Calculated properties

When L10 iron palladium is calculated with r²SCAN, the real part of the dielectric constant at a wavelength of 633 nm is -8.4 and the ε_2 at 633 nm is 22.

We ran r²SCAN on Ga12 Ti1 Y3 (#123) and found that its real part of the dielectric constant at a wavelength of 633 nm is -9.2 and its ε_2 at 633 nm is 31.

When Ag2 Al3 Ba1 (#12) is calculated with r²SCAN, the real part of the dielectric constant at a wavelength of 633 nm is -9.8 and the ε_2 at 633 nm is 18.

When Ce3Tl (Pm-3m) is calculated with r²SCAN, the real part of the dielectric constant at a wavelength of 633 nm is -8.1 and the ε_2 at 633 nm is 26.

We ran r²SCAN on Au3 Cu1 Ge4 La2 (#115) and found that its real part of the dielectric constant at a wavelength of 633 nm is 0.97 and its ε_2 at 633 nm is 20.

When Nb1 Ni9 Si2 (#123) is calculated with r²SCAN, the real part of the dielectric constant at a wavelength of 633 nm is -5.3 and the ε_2 at 633 nm is 30.

We ran r²SCAN on FeCoB2 (Pmn21) and found that its real part of the dielectric constant at a wavelength of 633 nm is -0.43 and its ε_2 at 633 nm is 23.

When Rh1 V3 Zr2 (#166) is calculated with r²SCAN, the real part of the dielectric constant at a wavelength of 633 nm is -9.7 and the ε_2 at 633 nm is 29.

We ran r²SCAN on ZrNiBC (P4/nmm) and found that its real part of the dielectric constant at a wavelength of 633 nm is -1.8 and its ε_2 at 633 nm is 16.

We ran r2SCAN+rVV10 on YGeBi (Cmcm) and found that its real part of the dielectric constant at a wavelength of 633 nm is -1.5 and its ε_2 at 633 nm is 17.

When Ca3 Cu6 Ga2 (#229) is calculated with r²SCAN, the real part of the dielectric constant at a wavelength of 633 nm is -7.4 and the ε_2 at 633 nm is 13.

When Ir2 Pt4 W1 (#12) is calculated with r²SCAN, the real part of the dielectric constant at a wavelength of 633 nm is -7.6 and the ε_2 at 633 nm is 38.

We ran r2SCAN+rVV10 on Ba1 Ca3 Pt1 (#107) and found that its real part of the dielectric constant at a wavelength of 633 nm is -6.9 and its ε_2 at 633 nm is 7.7.

We ran r²SCAN on Au1 Mg2 Zn1 (#123) and found that its real part of the dielectric constant at a wavelength of 633 nm is -31 and its ε_2 at 633 nm is 12.

We ran r²SCAN on Au2 Mg1 Y1 (#225) and found that its real part of the dielectric constant at a wavelength of 633 nm is -9.6 and its ε_2 at 633 nm is 5.4.

When Ir1 S1 Zr3 (#63) is calculated with r²SCAN, the real part of the dielectric constant at a wavelength of 633 nm is -1.9 and the ε_2 at 633 nm is 22.

When Cr1 Ir3 Ti4 (#123) is calculated with r²SCAN, the real part of the dielectric constant at a wavelength of 633 nm is 6.1 and the ε_2 at 633 nm is 24.

When Ti2PdSi2 (P4/mbm) is calculated with r²SCAN, the real part of the dielectric constant at a wavelength of 633 nm is 2.0 and the ε_2 at 633 nm is 20.

We ran r²SCAN on B6 Dy2 Ru1 (#55) and found that its real part of the dielectric constant at a wavelength of 633 nm is 14 and its ε_2 at 633 nm is 17.

We ran r²SCAN on Ir1 Pd2 Rh5 (#139) and found that its real part of the dielectric constant at a wavelength of 633 nm is -34 and its ε_2 at 633 nm is 29.

When Hf2 Pd3 Zn2 (#12) is calculated with r²SCAN, the real part of the dielectric constant at a wavelength of 633 nm is -4.1 and the ε_2 at 633 nm is 16.

When NbCoGa (P63/mmc) is calculated with r²SCAN, the real part of the dielectric constant at a wavelength of 633 nm is -0.90 and the ε_2 at 633 nm is 27.

When Al1 Ga2 Pd1 (#63) is calculated with r²SCAN, the real part of the dielectric constant at a wavelength of 633 nm is -1.6 and the ε_2 at 633 nm is 36.

When Ga2 La2 Y1 Zn2 (#166) is calculated with r²SCAN, the real part of the dielectric constant at a wavelength of 633 nm is -8.8 and the ε_2 at 633 nm is 28.

We ran r²SCAN on Cr1 Pt1 Ti2 (#123) and found that its real part of the dielectric constant at a wavelength of 633 nm is 2.0 and its ε_2 at 633 nm is 23.

We ran r²SCAN on Ag2 Al3 Zn2 (#12) and found that its real part of the dielectric constant at a wavelength of 633 nm is -21 and its ε_2 at 633 nm is 36.

We ran r²SCAN on Ge6 Nb2 Ta1 (#21) and found that its real part of the dielectric constant at a wavelength of 633 nm is 22 and its ε_2 at 633 nm is 35.

When As2 La1 Rh5 (#71) is calculated with r²SCAN, the real part of the dielectric constant at a wavelength of 633 nm is -1.3 and the ε_2 at 633 nm is 24.

We ran r²SCAN on Pd1 Ta1 (#129) and found that its real part of the dielectric constant at a wavelength of 633 nm is 6.3 and its ε_2 at 633 nm is 22.

When Y4Au3Zn (Pmm2) is calculated with r²SCAN, the real part of the dielectric constant at a wavelength of 633 nm is -9.1 and the ε_2 at 633 nm is 13.

When Ag3Sn (Imm2) is calculated with r²SCAN, the real part of the dielectric constant at a wavelength of 633 nm is -21 and the ε_2 at 633 nm is 20.

When Rh1 Y2 Zn2 (#15) is calculated with r²SCAN, the real part of the dielectric constant at a wavelength of 633 nm is -3.4 and the ε_2 at 633 nm is 15.